First-principles data

At the PET-OMat-S (machine-learned potential) level, AuCuIn (P-6m2) shows a cell volume (12 atoms) of 215.0 Å³.
At the PBEsol level, Ti<sub>2</sub>TaNbC<sub>4</sub> (Pmm2) shows a cell volume of 83.70 Å³ and a number of formula units Z of 1.
At the PBE level, HfZrTi<sub>2</sub>O<sub>8</sub> (I-4) shows a cell volume of 262.5 Å³ and a number of formula units Z of 2.
According to HSE06, MnHfO3 (R-3) has a cell volume (hexagonal axes) of 366.2 Å³, a number of formula units Z of 6 and a volume per atom of 12.21 Å³.
According to PET-OMat-S (machine-learned potential), Zr<sub>3</sub>PdAl<sub>3</sub>Ge<sub>2</sub> (P-62m) has a cell volume (9 atoms) of 159.5 Å³.
At the TM level, ReFe<sub>4</sub> (I4/mmm) shows a cell volume (Z = 2) of 118.1 Å³ and a volume per atom of 11.81 Å³.
According to r2SCAN, TiRuAs (Pnma) has a cell volume (Z = 4) of 179.3 Å³ and a volume per atom of 14.94 Å³.
At the r2SCAN level, Sc<sub>5</sub>O<sub>6</sub> (C2/m) shows a cell volume of 254.5 Å³, a number of atoms in the cell of 22 and a volume per atom of 11.57 Å³.
At the r2SCAN level, PbS<sub>2</sub> (lead(IV) sulfide) (I4/mcm) shows a cell volume (Z = 4) of 285.9 Å³.
At the r2SCAN level, BaCa<sub>2</sub>Bi<sub>2</sub> (P-3m1) shows a cell volume (5 atoms) of 204.1 Å³.
According to r2SCAN, La<sub>7</sub>Ga<sub>3</sub>N<sub>2</sub> (Cmmm) has a cell volume (24 atoms) of 628.8 Å³.
At the BEEF-vdW level, TiV<sub>2</sub> (Cmmm) shows a cell volume (12 atoms) of 176.4 Å³.
According to r2SCAN, EuGaGeH (P3m1) has a cell volume of 71.96 Å³ and a number of formula units Z of 1.
At the r2SCAN level, Ti<sub>3</sub>Ru (Fm-3m) shows a cell volume of 251.7 Å³ and a number of formula units Z of 4.
According to PBEsol, MgZnS2 (P-4m2) has a cell volume of 83.17 Å³ and a number of formula units Z of 1.
According to OFR2, Pb<sub>2</sub>GeTeSe<sub>2</sub> (C2/m) has a cell volume of 331.5 Å³, a number of formula units Z of 2 and a volume per atom of 27.62 Å³.